Calculated properties

rhombohedral Pt2NiAl3 (space group R3m) was studied in DFT-HSE06, where its electronic density of states near the Fermi level (within about 0.2 eV) equals 0.350 states/eV per atom.